With r²SCAN, we obtain for V2CrFe in Fm-3m, #225 an energy above the convex hull of 8 meV per atom, an atomization energy per atom of 4.44 eV atom⁻¹, a density of states at the Fermi energy of 0.51 per eV per atom, an unrenormalised electronic heat capacity coefficient of 4.80 mJ/(mol K²) and a mass per unit volume of 6.85 g/cc.